Simulation summary

crystal & symmetry & functional & volume [Å³ per atom] \\
\hline
Co6 Mo1 Nb1 & No. 187 & DFT (r2SCAN) & 11 \\